Simulation summary

When La₃Co₂Os₆B₆ (Fmmm) is calculated with r2SCAN meta-GGA, the unit-cell volume is 926.8 Å³ and the number of formula units Z is 4.
When Ba₂SrSb₂ (P3̄m1) is calculated with vdW-DF2, the unit-cell volume (Z = 1) is 230.7 Å³.
When Ba3Mg2Cu2As4 (P-3m1) is calculated with SevenNet-l3i5+D3(BJ) (machine-learned potential), the unit-cell volume (11 atoms) is 279.7 Å³ and the volume per atom is 25.42 Å³.
We ran DFT (PBE) on VMnCoGa (F4̄3m) and found that its unit-cell volume (16 atoms) is 189.8 Å³ and its volume per atom is 11.86 Å³.
We ran r2SCAN meta-GGA on SnSi₁₁ (R3) and found that its unit-cell volume (hexagonal axes, 36 atoms) is 761.8 Å³.
We ran r2SCAN meta-GGA on KAlSeS (P1) and found that its unit-cell volume (16 atoms) is 455.2 Å³.
We ran r2SCAN meta-GGA on Zn₂AlSiPSe₄ (C222) and found that its unit-cell volume is 810.0 Å³ and its number of formula units Z is 4.
When CdZnTe₂ (P3m1) is calculated with r2SCAN meta-GGA, the unit-cell volume (4 atoms) is 126.3 Å³.